DFT results

| Formula | Symmetry | System | Theory | Remark | Result | experimental value |
|---|---|---|---|---|---|---|
| BaMg₂Ga₄Al | R-3m, no. 166 | - | r²SCAN | - | reflectance at a wavelength of 450 nm 73 %; reflectance at a wavelength of 550 nm 74 %; reflectance at a wavelength of 633 nm 72 %; reflectance at a wavelength of 650 nm 72 % | - |
| Zr₂Nb₂Rh | I4/mmm, no. 139 | - | r²SCAN | - | average atomic basin volume of zirconium from Bader analysis 15.3 Å3; average atomic basin volume of niobium from Bader analysis 19.8 Å3; average atomic basin volume of rhodium from Bader analysis 23.1 Å3 | - |
| TmZn2 | Imma | - | r²SCAN | - | reflectance at a wavelength of 450 nm 43 %; reflectance at a wavelength of 550 nm 56 %; reflectance at a wavelength of 633 nm 60 %; reflectance at a wavelength of 650 nm 62 % | - |
| TiO | P-62m, no. 189 | +1.5% biaxial strain in the (0001) plane | HSE | without LO-TO splitting | highest-frequency Γ mode without LO–TO splitting 574 cm⁻¹ | - |
| TaPd₃ | I4/mmm, no. 139 | on the lattice of TaNi3 | SCAN | - | D(E) averaged from about 0.2 eV below to about 0.2 eV above EF 0.262 states/eV per atom; average band velocity magnitude at EF 6.692 10⁵ m/s | - |
| TmCuO₂ | R-3m, no. 166 | - | r²SCAN | - | aa component of the lattice thermal conductivity tensor at 300 K (BTE with r2SCAN force constants) 20.58 W m-1 K-1; b-axis lattice thermal conductivity at 300 K from the Boltzmann transport equation with r2SCAN 20.58 W m-1 K-1; κph ∥ c (300 K, BTE, r2SCAN) 24.26 W m-1 K-1; phonon mean free path at which the normalized cumulative κL reaches 0.5 (BTE with r2SCAN, T = 300 K) 177.3 nm; r2SCAN-BTE orientationally averaged lattice thermal conductivity at 300 K in the isotopically pure limit 22.03 W m-1 K-1; four-phonon scattering fraction for heat-carrying modes at 300 K from the Boltzmann transport equation with r2SCAN 14.2 % | - |
| Y2Hf3Zn2 | R3m | - | r²SCAN | - | average atomic basin volume of yttrium from Bader analysis 17.3 Å3; average atomic basin volume of hafnium from Bader analysis 24.2 Å3; average atomic basin volume of zinc from Bader analysis 24.8 Å3 | - |
| CuCo₄GaS₈(100) | F-43m, no. 216 | a half-occupied layer of Cu termination above 2 S, from the bulk band edges | HSE | - | conduction band minimum below the vacuum level 4.3 eV | - |
| BaTcO₃(10-10) | P6₃/mmc, no. 194 | - | r²SCAN | - | surface energy 1.0 J m-2 | - |
| SrPtSi₃ | Fmm2, no. 42 | - | r²SCAN | - | cell parameter a 6.118 Å; lattice constant b 6.107 Å; lattice constant c 9.901 Å; ρ_calc 6.589 g/cm³; average nearest-neighbor distance 2.594 Å; mean bond length at the Si site for 4-fold coordination 2.512 Å | - |
| Nb₅Rh₄Zn | P4/mmm, no. 123 | - | r²SCAN | - | main component Vzz of the EFG tensor at Zn -2.89 ×10²¹ V/m²; quadrupole asymmetry parameter for zinc 0.00; magnitude of CQ(Zn) 8.53 MHz; highest pure quadrupole resonance frequency of zinc 2.56 MHz | - |
| Hf₃Ni₇ | P-1, no. 2 | - | r²SCAN | - | stiffness coefficient c24 -19.0 GPa; stiffness coefficient c25 12.1 GPa; stiffness coefficient c26 17.8 GPa; stiffness coefficient c34 18.2 GPa; stiffness coefficient c35 -5.1 GPa; stiffness coefficient c36 -3.0 GPa | - |
| HfVCo₄ | F-43m, no. 216 | - | r²SCAN | - | number of electrons in occupied 5d states per Hf atom 3.3; mean energy of the filled hafnium 5d states measured from the Fermi level -2.62 eV; number of electrons in occupied 3d states per V atom 3.9; mean energy of the filled vanadium 3d states measured from the Fermi level -1.43 eV; number of electrons in occupied 3d states per Co atom 7.8; mean energy of the filled cobalt 3d states measured from the Fermi level -2.55 eV | - |
| Bi₂NiO₆(103) | P4₂/mnm, no. 136 | - | r2SCAN+U | may be polar | surface energy 1.1 J m-2 | - |
| zinc-blende ZnSe | F-43m | interstitial Ti | HSE | further charges may be stable | E_ZPL (hole capture, initial charge +1) 1.60 eV; reorganization energy for hole capture by the q = +1 defect 0.27 eV; average vibrational quantum for hole capture by a center of charge +1 25 meV; lower-bound Huang-Rhys factor for capture of a hole by the defect with charge +1 10.7; ΔEb (classical, nonradiative hole capture, q = +1) 1.63 eV; luminescence peak if a centre of charge +1 captures a hole radiatively 1.33 eV | - |
| Pd₃Se₂(01-12) | R32, no. 155 | a half-occupied layer of Se termination above Pd | r²SCAN | - | surface energy 0.8 J m-2 | - |
| Nb₆MnGa₂ | P-62m, no. 189 | - | r²SCAN | - | stiffness coefficient c11 285 GPa; stiffness coefficient c12 109 GPa; stiffness coefficient c13 127 GPa; stiffness coefficient c33 210 GPa; stiffness coefficient c44 77.4 GPa | - |
| Sc₁₂Ni₅Bi | Immm, no. 71 | - | r²SCAN | - | main component Vzz of the EFG tensor at Bi 12.5 ×10²¹ V/m²; quadrupole asymmetry parameter for bismuth 0.07; magnitude of CQ(Bi) 128 MHz; highest pure quadrupole resonance frequency of bismuth 21.3 MHz | - |
| CaYMg₂ | Fm-3m, no. 225 | - | r²SCAN | - | enthalpy of formation -0.1 eV per atom | - |
| YSc2InN4 | I4/mmm | - | GGA-PBEsol | - | cell volume per atom 12 Å^3/atom | - |
| Mg5Ni3O8 | R-3m | at 600 K | r2SCAN+U | - | 3rd-order/2nd-order force ratio in percent for thermal displacements with classical statistics 20; four-phonon share of heat-carrying phonon scattering in per cent 11 | - |
| film of CuGaO₂(01-12) on Sr₂In₂O₅(100), fit 2 | - | - | r2SCAN+rVV10 | - | minimum distance across the interface d_min 1.88 Å; interface dipole 1.03 eV | - |
| CuPt-ordered InAs₀.₅P₀.₅ | - | interstitial As (Asᵢ), in the growth that favours it most | r2SCAN+rVV10 with HSE06 band edges | further charges may be stable | energy of defect formation with the Fermi level at the gap centre 2.93 eV | - |
| Cd4GeSe6 | Cc | - | HSE | - | theoretical electronic band gap 1.7 eV | band gap 1.77 eV (single crystal, direct, photocurrent quantum yield spectra) |